When Ti<sub>4</sub>ZnInN<sub>2</sub> (titanium zinc indium nitride) (space group P-6m2) is calculated with r2SCAN, the In NQCC (absolute value) is 408 MHz, the highest nuclear quadrupole resonance frequency of indium is 67.9 MHz, the EFG tensor eigenvalue V<sub>zz</sub> for N is -0.10 ×10²¹ V/m², the electric field gradient asymmetry η at the nitrogen nucleus is 0.00, the N NQCC (absolute value) is 0.050 MHz and the highest nuclear quadrupole resonance frequency of nitrogen is 0.038 MHz.
We ran r2SCAN+rVV10 on CsNaB2Cl8 (space group P-3) and found that its Na NQCC (absolute value) is 0.104 MHz, its highest nuclear quadrupole resonance frequency of sodium is 0.052 MHz, its EFG tensor eigenvalue V<sub>zz</sub> for B is -0.081 ×10²¹ V/m², its electric field gradient asymmetry η at the boron nucleus is 0.00, its B NQCC (absolute value) is 0.080 MHz and its highest nuclear quadrupole resonance frequency of boron is 0.040 MHz.